Calculated properties

Q: What does r2SCAN + SOC give for holes in Mg3CdSe4 (P-43m)?
A: The thermopower S with 1e+18 carriers/cm³ at room temperature is 588 uV/K, the thermopower S with 1e+19 carriers/cm³ at room temperature is 391 uV/K, the thermopower S with 1e+20 carriers/cm³ at room temperature is 204 uV/K and the thermopower S with 1e+21 carriers/cm³ at room temperature is 74 uV/K.

Q: What does r2SCAN + SOC give for p-type transport in C16H14CdN6S4 (P-1, #2) (remark: The holes are so heavy that they may hop rather than move in bands, which the calculation assumes)?
A: The thermopower S with 1e+18 carriers/cm³ at room temperature is 721 uV/K, the thermopower S with 1e+19 carriers/cm³ at room temperature is 523 uV/K, the thermopower S with 1e+20 carriers/cm³ at room temperature is 326 uV/K and the thermopower S with 1e+21 carriers/cm³ at room temperature is 139 uV/K.

Q: What does HSE06 + SOC give for p-type transport in Hf3SiO8 (I-42m, #121)?
A: The thermopower S with 1e+18 carriers/cm³ at room temperature is 705 uV/K, the thermopower S with 1e+19 carriers/cm³ at room temperature is 507 uV/K, the thermopower S with 1e+20 carriers/cm³ at room temperature is 315 uV/K and the thermopower S with 1e+21 carriers/cm³ at room temperature is 160 uV/K.

Task: estimate the HSE06 + SOC result for electrons in the conduction band of Ag2CrO4 (disilver chromate) (Fd-3m, #227).
Answer: thermopower S with 1e+18 carriers/cm³ at room temperature -726 uV/K, thermopower S with 1e+19 carriers/cm³ at room temperature -529 uV/K, thermopower S with 1e+20 carriers/cm³ at room temperature -334 uV/K and thermopower S with 1e+21 carriers/cm³ at room temperature -160 uV/K